rhombohedral GaCdAsS (space group R3m), p-type transport / HSE06+SOC / maximum power factor per unit relaxation time (PF/τ) for Seebeck magnitudes ≥ 100 μV/K at 300 K: 3.8 ×10¹⁰ W/(m K² s)